IrMn$_{5}$ [Cmmm] / r²SCAN / log moment slope with log volume: 0.79 / hydrostatic bulk modulus: 106 GPa
Ni$_{4}$Co$_{3}$ [I4/mmm] / r²SCAN / log moment slope with log volume: 0.42 / hydrostatic bulk modulus: 222 GPa
ZnPdNbTi [P4mm] / r²SCAN / log moment slope with log volume: 1.11
tau-MnAl [P4/mmm] / r²SCAN / log moment slope with log volume: 1.03 / hydrostatic bulk modulus: 95.1 GPa
IrFe$_{2}$Cr [I4/mmm] / r²SCAN / log moment slope with log volume: 0.96 / hydrostatic bulk modulus: 174 GPa
Ga$_{4}$Fe$_{3}$ [C2/m] / r²SCAN / log moment slope with log volume: 0.90 / hydrostatic bulk modulus: 124 GPa
Bi$_{2}$ZnSr$_{6}$ [P$\bar{6}$2m] / r²SCAN+rVV10 / log moment slope with log volume: 0.30 / hydrostatic bulk modulus: 26.3 GPa
CrYS$_{3}$ [Pnma] / r²SCAN / log moment slope with log volume: 0.27 / hydrostatic bulk modulus: 88.5 GPa
Y$_{2}$La$_{2}$Ge$_{2}$N [I4/mmm] / r²SCAN / log moment slope with log volume: 1.66 / hydrostatic bulk modulus: 78.6 GPa
Sn$_{2}$CuV [P4/nmm] / r²SCAN / log moment slope with log volume: 1.12 / hydrostatic bulk modulus: 78.8 GPa
FeMnLaSi$_{2}$ [I$\bar{4}$m2] / r²SCAN / log moment slope with log volume: 0.99 / hydrostatic bulk modulus: 91.7 GPa
GaCrMn$_{2}$ [Fm$\bar{3}$m] / r²SCAN / log moment slope with log volume: 0.67 / hydrostatic bulk modulus: 92.6 GPa
AlMnNb$_{6}$ [Pm$\bar{3}$] / r²SCAN / log moment slope with log volume: 1.83 / hydrostatic bulk modulus: 159 GPa
TmIr [Pm-3m] / r²SCAN (remark: 4f moments left out) / log moment slope with log volume: 10.8
Hf2NbMn8Al [P3m1] / r²SCAN / log moment slope with log volume: 1.80 / hydrostatic bulk modulus: 87.1 GPa
Al$_{2}$IrCo [Fm$\bar{3}$m] / r²SCAN / log moment slope with log volume: 2.93 / hydrostatic bulk modulus: 202 GPa
Sc2NiGeSi [C2/m] / r²SCAN / log moment slope with log volume: 0.21 / hydrostatic bulk modulus: 120 GPa
Ni$_{6}$CrNb [Pmm2] / r²SCAN / log moment slope with log volume: 1.56 / hydrostatic bulk modulus: 211 GPa
Nd2Co7B3 [P6/mmm] / r²SCAN (remark: 4f moments left out) / log moment slope with log volume: 1.50